{"compound": "Sc2Cu2In", "space_group": "P4/mbm", "method": "GGA-PBEsol", "unit cell volume (10 atoms) [Å³]": 174.5}
{"compound": "In2Au8Ge", "space_group": "Immm", "method": "PET-MAD-S 1.6 (machine-learned potential)", "unit cell volume (Z = 2) [Å³]": 420.3}
{"compound": "ZnSiO3 ilmenite", "method": "LAK", "unit cell volume (hexagonal axes, 30 atoms) [Å³]": 274.8}
{"compound": "Au3Ag4Zn2In3", "space_group": "P3m1", "method": "r²SCAN", "unit cell volume [Å³]": 223.4, "number of formula units Z": 1}